Calculated properties

PBEsol+DMFT predicts that NbMo3Se4Te4 (#156) has a largest lasting moment of a d shell in the paramagnet of 0.254 μB and a largest instantaneous moment of a d shell of 1.790 μB.
PBEsol+DMFT predicts that ScCoAl5 (#123) has a largest lasting moment of a d shell in the paramagnet of 0.047 μB, a largest instantaneous moment of a d shell of 1.307 μB and a mass enhancement of the quasiparticles of 1.082.
PBEsol+DMFT predicts that Fe2Ir4Pt3 (C2/m) (on the lattice of Fe2Ir4Ni3) has a largest lasting moment of a d shell in the paramagnet of 1.218 μB, a largest instantaneous moment of a d shell of 2.091 μB and a mass enhancement of the quasiparticles of 1.874.
PBEsol+DMFT gives Ta3WCo2 (#42) a largest lasting moment of a d shell in the paramagnet of 0.069 μB, a largest instantaneous moment of a d shell of 1.441 μB and a mass enhancement of the quasiparticles of 1.074.
PBEsol+DMFT gives LaRuAsO (#129) a largest lasting moment of a d shell in the paramagnet of 0.100 μB, a largest instantaneous moment of a d shell of 1.478 μB and a mass enhancement of the quasiparticles of 1.139.
PBEsol+DMFT gives Ti5Mo3 (#229) a largest lasting moment of a d shell in the paramagnet of 0.265 μB, a largest instantaneous moment of a d shell of 1.788 μB and a mass enhancement of the quasiparticles of 1.183.
PBEsol+DMFT gives Mn3Cu3Se8 (#166) a largest lasting moment of a d shell in the paramagnet of 3.376 μB and a largest instantaneous moment of a d shell of 3.587 μB.
PBEsol+DMFT predicts that CuSe (#87) (lattice parameters set to AuSe values) has a largest lasting moment of a d shell in the paramagnet of 0.008 μB, a largest instantaneous moment of a d shell of 0.416 μB and a mass enhancement of the quasiparticles of 1.008.
PBEsol+DMFT predicts that CoMn2NbO6 (#1) has a largest lasting moment of a d shell in the paramagnet of 4.813 μB and a largest instantaneous moment of a d shell of 4.832 μB.
PBEsol+DMFT predicts that Sr2TiRuO6 (#123) (P4/mmm ordered phase, 33% dissimilar pairs) has a largest lasting moment of a d shell in the paramagnet of 0.855 μB, a largest instantaneous moment of a d shell of 1.732 μB and a mass enhancement of the quasiparticles of 1.954.
PBEsol+DMFT gives Co7Al (#225) (biaxially strained by +2.25% in the (001) plane) a largest lasting moment of a d shell in the paramagnet of 0.660 μB, a largest instantaneous moment of a d shell of 1.621 μB and a mass enhancement of the quasiparticles of 1.954.
PBEsol+DMFT predicts that Ta2MoCo6Al3 (#123) has a largest lasting moment of a d shell in the paramagnet of 0.174 μB, a largest instantaneous moment of a d shell of 1.763 μB and a mass enhancement of the quasiparticles of 1.304.
PBEsol+DMFT gives K2FeRuO6 (#166) (SL with (m, n) = (2, 2)) a largest lasting moment of a d shell in the paramagnet of 3.683 μB and a largest instantaneous moment of a d shell of 3.864 μB.
PBEsol+DMFT gives Fe5PtPdNi (#38) (biaxially strained by +1% in the (001) plane) a largest lasting moment of a d shell in the paramagnet of 2.272 μB and a largest instantaneous moment of a d shell of 2.626 μB.
PBEsol+DMFT predicts that NbWC (#156) has a largest lasting moment of a d shell in the paramagnet of 0.000 μB, a largest instantaneous moment of a d shell of 1.681 μB and a mass enhancement of the quasiparticles of 1.036.
PBEsol+DMFT gives VGaRu2 (P4/mmm) a largest lasting moment of a d shell in the paramagnet of 0.125 μB, a largest instantaneous moment of a d shell of 1.759 μB and a mass enhancement of the quasiparticles of 1.214.
PBEsol+DMFT gives Fe3Co2Al3 (#160) (at a pressure of 9 GPa) a largest lasting moment of a d shell in the paramagnet of 2.214 μB and a largest instantaneous moment of a d shell of 2.535 μB.
PBEsol+DMFT gives Na2ScMnO4 (#10) a largest lasting moment of a d shell in the paramagnet of 3.919 μB and a largest instantaneous moment of a d shell of 3.997 μB.
PBEsol+DMFT gives VCo3B2 (P6/mmm) a largest lasting moment of a d shell in the paramagnet of 0.724 μB, a largest instantaneous moment of a d shell of 2.034 μB and a mass enhancement of the quasiparticles of 1.537.
PBEsol+DMFT predicts that Nb4Mo (#87) has a largest lasting moment of a d shell in the paramagnet of 0.102 μB, a largest instantaneous moment of a d shell of 1.746 μB and a mass enhancement of the quasiparticles of 1.111.
PBEsol+DMFT predicts that the (110) facet of RuCuAl3 (#107) (4.4 Å thick film) has a largest lasting moment of a d shell in the paramagnet of 0.115 μB, a largest instantaneous moment of a d shell of 1.421 μB and a mass enhancement of the quasiparticles of 1.102.
PBEsol+DMFT gives NbW3C4 (Fmm2) a largest lasting moment of a d shell in the paramagnet of 0.067 μB, a largest instantaneous moment of a d shell of 1.652 μB and a mass enhancement of the quasiparticles of 1.014.
PBEsol+DMFT gives a (100) film of FeIr2Rh (thickness ≈ 8 Å, indexed as {110} in the underlying tetragonal cell, Ru substituted for the outermost Fe) a largest lasting moment of a d shell in the paramagnet of 1.721 μB, a largest instantaneous moment of a d shell of 2.366 μB and a mass enhancement of the quasiparticles of 1.819.
PBEsol+DMFT gives Ir2NiPt2 (#166) a largest lasting moment of a d shell in the paramagnet of 0.340 μB, a largest instantaneous moment of a d shell of 1.038 μB and a mass enhancement of the quasiparticles of 1.403.